At the r²SCAN level, Au₂SnGe (space group #166) shows a real dielectric function ε1(633 nm) of -25 and an imaginary part of the dielectric function at 633 nm of 21.